PbSrFeBiO6 in F-43m, #216 was studied in CHGNet 0.3.0 (machine-learned potential) (remark: not the ground state), where its cell volume V equals 559.4 Å³, its number of formula units Z equals 4 and its volume per atom equals 13.99 Å³. Within PBEsol, Ti8PbGe3 in Imm2, #44 is found to have a cell volume V (24 atoms) of 385.1 Å³. fluorite TiO2 in Fm-3m, #225 was studied in SevenNet-0 (machine-learned potential), where its cell volume V (Z = 4) equals 112.2 Å³ and its volume per atom equals 9.350 Å³. La2S3 in P21/m, #11 was studied in r2SCAN, where its cell volume V (20 atoms) equals 548.8 Å³. Within SevenNet-0 (machine-learned potential), AgGaSSe in I212121, #24 is found to have a cell volume V (Z = 4) of 382.4 Å³. HfSi4C3Ge2 in I-4m2, #119 was studied in PET-OMat-S (machine-learned potential), where its cell volume V equals 308.3 Å³ and its number of formula units Z equals 2. Within r2SCAN, TiMoAl2Si2 in F222, #22 is found to have a cell volume V (24 atoms) of 350.9 Å³ and a volume per atom of 14.62 Å³. α-Ti in P63/mmc was studied in r2SCAN, where its cell volume V equals 34.61 Å³ and its number of atoms in the cell equals 2. CdHgAsBr in R3m, #160 was studied in PET-MAD-S 1.6 (machine-learned potential), where its cell volume V (hexagonal axes) equals 378.2 Å³, its number of formula units Z equals 3 and its volume per atom equals 31.52 Å³. Ca3GeO in Imma, #74 was studied in PBEsol, where its cell volume V (Z = 4) equals 409.8 Å³ and its volume per atom equals 20.49 Å³. Cs2CdGe3S8 in P212121, #19 was studied in PBE+D3, where its cell volume V (Z = 4) equals 1575 Å³ and its volume per atom equals 28.13 Å³. Within HSE06, Ba2Sc2O5 in P4/mmm, #123 is found to have a cell volume V (9 atoms) of 140.5 Å³.